First-principles data

Fe2 Se2 Y7 in #44; r²SCAN; energy above hull: 75 meV/atom; cohesive energy: 4.59 eV/atom; states at Fermi level: 0.42 per eV per atom; unenhanced Sommerfeld coefficient: 10.9 mJ/(mol K²); density: 5.32 g/cm³
Cr1 Nb1 Se4 in #187; r2SCAN+rVV10; energy above hull: 112 meV/atom; cohesive energy: 4.31 eV/atom; states at Fermi level: 0.29 per eV per atom; unenhanced Sommerfeld coefficient: 4.14 mJ/(mol K²); density: 5.91 g/cm³
Pt4 Sn5 in #194; r²SCAN; energy above hull: 16 meV/atom; cohesive energy: 4.87 eV/atom; states at Fermi level: 0.31 per eV per atom; unenhanced Sommerfeld coefficient: 6.57 mJ/(mol K²); density: 12.04 g/cm³; formation energy with spin-orbit coupling: -0.508 eV/atom
La2 P2 Y1 in #127; r2SCAN+rVV10; energy above hull: 43 meV/atom; cohesive energy: 5.42 eV/atom; states at Fermi level: 0.81 per eV per atom; unenhanced Sommerfeld coefficient: 9.50 mJ/(mol K²); density: 5.59 g/cm³
C12 Fe8 La21 Sb7 in #225; r²SCAN; energy above hull: 30 meV/atom; cohesive energy: 5.35 eV/atom; states at Fermi level: 0.44 per eV per atom; unenhanced Sommerfeld coefficient: 49.9 mJ/(mol K²); density: 6.41 g/cm³; formation energy with spin-orbit coupling: -0.582 eV/atom
Ba1 In11 Mg1 in #12; r²SCAN; energy above hull: 53 meV/atom; cohesive energy: 2.49 eV/atom; states at Fermi level: 0.41 per eV per atom; unenhanced Sommerfeld coefficient: 12.5 mJ/(mol K²); density: 6.59 g/cm³
Mg1 Pt1 Ti1 in #164; r²SCAN; energy above hull: 34 meV/atom; cohesive energy: 4.78 eV/atom; states at Fermi level: 0.55 per eV per atom; unenhanced Sommerfeld coefficient: 3.87 mJ/(mol K²); density: 8.87 g/cm³; formation energy with spin-orbit coupling: -0.749 eV/atom
N4 Nb1 Zr3 in #166; r²SCAN; energy above hull: 67 meV/atom; cohesive energy: 7.06 eV/atom; states at Fermi level: 0.35 per eV per atom; unenhanced Sommerfeld coefficient: 6.56 mJ/(mol K²); density: 7.50 g/cm³
V3Co2Rh3 in Immm; r²SCAN; energy above hull: 85 meV/atom; cohesive energy: 5.22 eV/atom; states at Fermi level: 1.05 per eV per atom; unenhanced Sommerfeld coefficient: 19.76 mJ/(mol K²); density: 9.38 g/cm³
Al1 Cu1 Ni1 in #63; r²SCAN; energy above hull: 37 meV/atom; cohesive energy: 4.46 eV/atom; states at Fermi level: 0.26 per eV per atom; unenhanced Sommerfeld coefficient: 1.83 mJ/(mol K²); density: 7.07 g/cm³
Mg3GaBi2 in C2/m; r2SCAN+rVV10; energy above hull: 113 meV/atom; cohesive energy: 2.41 eV/atom; states at Fermi level: 0.28 per eV per atom; unenhanced Sommerfeld coefficient: 3.96 mJ/(mol K²); density: 6.41 g/cm³; formation energy with spin-orbit coupling: -0.136 eV/atom
ScPdAg2 in F-43m; r²SCAN; energy above hull: 80 meV/atom; cohesive energy: 3.85 eV/atom; states at Fermi level: 0.49 per eV per atom; unenhanced Sommerfeld coefficient: 4.60 mJ/(mol K²); density: 8.73 g/cm³